At the r2SCAN+U level, cubic MnHfF6 (space group Fm-3m, cubic) shows a η of the EFG at F of 0.00. According to DFT-r2SCAN, NaZn13-type LaCo13 has a partial DOS of La 5d states at E_F per eV and La atom of 0.29, a partial DOS of La 4f states at E_F per eV and La atom of 0.084 and a partial DOS of Co 3d states at E_F per eV and Co atom of 0.83. According to DFT-PBEsol, a Sc_Cu× center in cubic ScRhCu4 (space group F-43m, cubic) (24-atom cell, from the pure elements) has a ΔE_f of 0.04 eV. At the DFT-r2SCAN level, orthorhombic Cu(AsF6)F (space group Imma, orthorhombic) shows a B_0 of 19 GPa.